Q: What does HSE give for K5SrNa2Ag4As4 (P1, no. 1) (mid pair)?
A: The theoretical largest E_g near the Fermi energy is 1.280 eV and the theoretical E_gap (HOMO-LUMO) is 0.000 eV.